Computed values

| compound | space group | case | theory | remark | result | experimental value |
|---|---|---|---|---|---|---|
| LiO | C2/m | - | r2SCAN | - | magnetization M 0.50 μ_B/atom | - |
| Cs3La(AsO4)2 | P-3m1 | - | r2SCAN | - | ΔE_hull 0.0 meV/atom; cohesion energy 4.66 eV/atom; density ρ 4.79 g/cm³ | - |
| Ba7CuFe8As16O44 | Pm | - | r2SCAN+U | - | bulk modulus B 64 GPa | - |
| 2H-WSe2 | - | iridium on the tungsten site | r2SCAN+rVV10 with HSE06 band edges | further charges may be stable | (+/0) charge transition level above the VBM 0.68 eV; (+/0) charge transition level below the CBM 0.82 eV; (0/-) charge transition level above the VBM 0.88 eV; (0/-) charge transition level below the CBM 0.62 eV | - |
| orthorhombic PdGe | - | (001)-oriented surface | r2SCAN | - | E_surf 1.15 J/m^2 | - |
| InTeS2 | R-3m | - | r2SCAN+rVV10 | - | electric field gradient (EFG) V_zz at sulfur nuclei 4.86 ×10²¹ V/m²; EFG asymmetry (S) 0.00; absolute value of eQV_zz/h at the sulfur nucleus 8.16 MHz; highest pure quadrupole resonance frequency of sulfur 4.08 MHz | - |
| ZnGa2SeTe3 | C2 | - | PBEsol | doubtful | hole effective mass (harmonic mean over directions) 0.207 mₑ | - |
| HfCoGe2 | P4/nmm | - | PBEsol+DMFT | - | maximum dynamically screened moment of a d shell in the paramagnetic state 0.191 Bohr magnetons; maximum short-time (τ = 0) d-shell moment 1.406 Bohr magnetons; m*/m_band 1.248 | - |
| La2Y3Mg2 | Cmmm | - | r2SCAN | - | orbital-resolved DOS at E_F for La 5d (eV⁻¹ per La atom) 1.24; orbital-resolved DOS at E_F for La 4f (eV⁻¹ per La atom) 0.11; orbital-resolved DOS at E_F for Y 4d (eV⁻¹ per Y atom) 0.87 | - |
| Sr2Ag3ZnSn4 | P-4m2 | - | r2SCAN | - | reflectance (λ = 450 nm) 50 %; reflectance (λ = 550 nm) 47 %; reflectance (λ = 633 nm) 43 %; reflectance (λ = 650 nm) 45 % | - |
| C6H15BrN2O4 | P21 | - | r2SCAN+rVV10 | - | effective hole mass parallel to b 3.6 mₑ | - |
| MgTaNi2 | Fm-3m | - | r2SCAN | - | D(E) averaged from about 0.2 eV below to about 0.2 eV above E_F 0.819 states/eV per atom; mean magnitude of the group velocity on the Fermi surface 3.406 10⁵ m/s; G_VRH 67.97 GPa; modulus of elasticity (Hill average) 179.9 GPa; C11 233.2 GPa; C12 138.6 GPa | - |
| Ni7Zn | Fm-3m | - | PBEsol | - | cell volume per atom 10.6 Å³ per atom | - |
| PrCuS2 | P21/c | - | r2SCAN | 4f levels left out | rate of change of the band gap with pressure 5.7 meV/GPa; calculated volume deformation potential of the band gap a_V -0.44 eV; calculated logarithmic volume derivative of the minimum direct bandgap -0.44 eV; modulus of hydrostatic compression 77.4 GPa | - |
| NbSe3 | P21/m | - | r2SCAN+rVV10 | - | calculated E_gap 0.00 eV | band gap = 0 eV (a metal, no gap) |
| FeIrPt2 | I4/mmm | - | r2SCAN | - | density ρ 18.32 g/cm³; energy above the lowest-energy combination of other phases 114 meV/atom; cohesion energy 5.91 eV/atom; DOS(E_F) 0.76 per eV per atom | - |